1. V2H (divanadium hydride) in I41/amd, No. 141: DFT (r2SCAN) superconducting gap Δ 0.87 meV, relative spread of the superconducting gap 47 %, λL 49 nm, superconducting coherence length 54 nm, γ (with electron-phonon mass enhancement) 8.3 mJ/(K² mol of formula units), N(EF) for both spins 0.70 per eV per atom; vs experiment: VH0.5 (alloy): Sommerfeld coefficient = 4.54 mJ/(mol K²)
2. Sc4SbAs3 in Cmmm: DFT (r2SCAN) energy above the hull (EAH) 29 meV/atom, cohesive energy Ec 4.85 eV/atom, DOS at the Fermi level 0.12 per eV per atom, Sommerfeld parameter γ from the bare DOS at EF 2.24 mJ/(mol K²), density 5.03 g/cc, heat of formation with spin-orbit effects included -1.448 eV/atom
3. CoNiW2P4 in P-3m1, No. 164: PBEsol+DMFT electronic specific-heat coefficient γ 7.488 mJ/(mol K²)
4. 3R-molybdenum sulfide selenide (MoSeS): r2SCAN+rVV10 phonon entropy Sph(50 K) 4.8 J/(mol K), phonon entropy Sph(100 K) 18.6 J/(mol K), phonon entropy Sph(200 K) 49.8 J/(mol K), phonon entropy Sph(298 K) 74.1 J/(mol K), phonon entropy Sph(600 K) 123.0 J/(mol K), phonon entropy Sph(1000 K) 160.2 J/(mol K)
5. SrZnSn in P63/mmc: DFT (r2SCAN) energy above the hull (EAH) 0.0 meV/atom, cohesive energy Ec 2.80 eV/atom, DOS at the Fermi level 0.13 per eV per atom, Sommerfeld parameter γ from the bare DOS at EF 0.90 mJ/(mol K²), density 5.33 g/cc, heat of formation with spin-orbit effects included -0.621 eV/atom
6. Ta3B2 in P4/mbm, No. 127: r2SCAN, harmonic ω_upper/ω_lower of the lowest phonon gap (r2SCAN, 1 for no gap) 2.10, r2SCAN zero-point vibrational energy 59.0 meV/atom, lattice vibrational entropy (r2SCAN, T = 298 K) 108.5 J/(mol K)
7. Lu6Ni2Sn in Immm, No. 71: PBEsol+DMFT at 600 K with a fixed double counting magnetic-ion PDOS normalized to the total DOS at the poorer DMFT gap edge (0 when the gap is absent or determined by a wide band) 0.00 %, electronic heat capacity coefficient by DMFT 18 mJ/(mol K²)
8. BiRe2O6 in C2/c, No. 15: DFT (r2SCAN) energy above the hull (EAH) 0.0 meV/atom, cohesive energy Ec 5.44 eV/atom, DOS at the Fermi level 0.25 per eV per atom, Sommerfeld parameter γ from the bare DOS at EF 5.31 mJ/(mol K²), density 10.26 g/cc, heat of formation with spin-orbit effects included -1.552 eV/atom
9. ordered Hf0.5Zr0.25Ti0.25N in Pmmm, No. 47: PBEsol+DMFT electronic specific-heat coefficient γ 1.922 mJ/(mol K²)
10. Ti2TaP6TeO24 in R3, No. 146: r2SCAN, harmonic, at constant volume harmonic vibrational heat capacity at 298 K calculated with r2SCAN 547 J/(mol K)
11. quadruple perovskite CeCu3Fe4O12: r2SCAN+U energy above the hull (EAH) 44 meV/atom, DOS at the Fermi level 0.30 per eV per atom, Sommerfeld parameter γ from the bare DOS at EF 14.4 mJ/(mol K²), density 6.12 g/cc
12. La3Ga4Si6 in P-3m1, No. 164: DFT (r2SCAN) energy above the hull (EAH) 103 meV/atom, cohesive energy Ec 4.40 eV/atom, DOS at the Fermi level 0.44 per eV per atom, Sommerfeld parameter γ from the bare DOS at EF 13.7 mJ/(mol K²), density 5.08 g/cc